Computed values

## SrHfO3 (space group #62)
r2SCAN results
hole polaron coupling constant α: 8.4
electron Fröhlich coupling constant: 2.6